Simulation summary

We ran r2SCAN+rVV10 on SiO2(110) [I-42d] on orthorhombic InGaN2(010) [wurtzite (10-10)] and found that its shortest distance across is 1.71 Å.
When hexagonal TaB2(10-11) on trigonal Te(10-10) is calculated with r2SCAN+rVV10, the shortest distance across is 2.25 Å and the interface dipole is 0.184 eV.
When L21 Co2FeAl(111) on trigonal CaO2H2(0001) is calculated with r2SCAN+rVV10, the shortest distance across is 1.60 Å and the interface dipole is 2.42 eV.
We ran r2SCAN+rVV10 on orthorhombic BaZnF4(010) on SiC(100) [F-43m] and found that its shortest distance across is 1.67 Å.
When hexagonal La(0001) on trigonal BaMg2As2(0001) is calculated with r2SCAN+rVV10, the shortest distance across is 3.12 Å and the interface dipole is 0.578 eV.
When rhombohedral Sb(0001) on zinc-blende AlSb(110) is calculated with r2SCAN+rVV10, the shortest distance across is 2.70 Å and the interface dipole is -0.33 eV.
We ran r2SCAN+rVV10 on Fm-3m ScSe(100) on Fm-3m Na2O(111) and found that its shortest distance across is 1.88 Å and its interface dipole is 1.53 eV.
We ran r2SCAN+rVV10 on half-Heusler TmNiSb(110) on cuprite Cu2O(110) and found that its shortest distance across is 2.16 Å.
We ran r2SCAN+rVV10 on orthorhombic ScGe2(021) on orthorhombic ThSe2(001) and found that its shortest distance across is 2.54 Å and its interface dipole is 0.35 eV.
When trigonal BaSb2O6(11-20) on cubic InP(100) is calculated with r2SCAN+rVV10, the shortest distance across is 1.53 Å and the interface dipole is 0.100 eV.
We ran r2SCAN+rVV10 on rhombohedral MoB2(10-14) on orthorhombic CaZrO3(001) and found that its shortest distance across is 1.44 Å and its interface dipole is 2.02 eV.
When tetragonal Pb2ZrTiO6(100) [perovskite (110)] on orthorhombic NiFe2O4(100) [spinel (110)] is calculated with r2SCAN+rVV10, the shortest distance across is 1.92 Å.
When Fm-3m Li2Se(111) on Fd-3m Si(111) is calculated with r2SCAN+rVV10, the shortest distance across is 2.44 Å.
When P63mc ZnO(10-10) on P41212 SiO2(001) is calculated with r2SCAN+rVV10, the shortest distance across is 1.64 Å and the interface dipole is -3.95 eV.
We ran r2SCAN+rVV10 on tetragonal ZrH2(112) on tetragonal Zr3GeO8(001) and found that its shortest distance across is 1.94 Å and its interface dipole is -1.33 eV.
When rock-salt TbAs(100) on hexagonal NaO(10-10) is calculated with r2SCAN+rVV10, the shortest distance across is 2.25 Å and the interface dipole is 2.62 eV.
We ran r2SCAN+rVV10 on Fd-3m LaMg2(100) on P63/mmc BaAgP(10-10) and found that its shortest distance across is 2.53 Å and its interface dipole is -0.15 eV.
When Cmcm TaB(010) on Fm-3m NaCl(110) is calculated with r2SCAN+rVV10, the shortest distance across is 2.57 Å.
When Cmcm ZrGe2(010) on P42/nmc ZrO2(100) is calculated with r2SCAN+rVV10, the shortest distance across is 2.12 Å and the interface dipole is 1.12 eV.
When fcc Pb(100) on tetragonal PrOI(001), lattice match 2 is calculated with r2SCAN+rVV10, the shortest distance across is 3.86 Å and the interface dipole is 0.200 eV.
We ran r2SCAN+rVV10 on tetragonal W5Si3(110) on cubic SrCl2(110) and found that its shortest distance across is 2.61 Å and its interface dipole is 1.88 eV.
We ran r2SCAN+rVV10 on fcc Co(111) on cubic Rb2SnCl6(111) and found that its shortest distance across is 2.33 Å and its interface dipole is 1.11 eV.
When cubic Cu3Au(111) on rhombohedral CaCO3(0001) is calculated with r2SCAN+rVV10, the shortest distance across is 2.22 Å and the interface dipole is 0.62 eV.
When tetragonal NbAs(001) on hexagonal SrIn2P2(0001) is calculated with r2SCAN+rVV10, the shortest distance across is 2.88 Å.